Computed values

r2SCAN+D3 gives C15 ZrCo2 in Fd-3m a net magnetic moment of 0.67 μB/atom.
r2SCAN+rVV10 gives Rb2Ce2Se5 in Cmce a net magnetic moment of 0.00 μB/atom.
r2SCAN+U predicts that CeB4O6(OH)2Cl in Cc has a net magnetic moment of 0.06 μB/atom.
r2SCAN+rVV10 gives CoNiCl6 in P-31m (+1% uniaxial strain along [0001]) a net magnetic moment of 0.12 μB/atom.
r2SCAN+rVV10 gives GdOAt in P4/nmm a net magnetic moment of 0.00 μB/atom.
r2SCAN gives YMn2Si2 in I4/mmm a net magnetic moment of 0.00 μB/atom.
PBE0 gives Lu2O3 in Amm2 a net magnetic moment of 0.00 μB/atom.
revTPSS gives MgCd in Pmma a net magnetic moment of 0.00 μB/atom.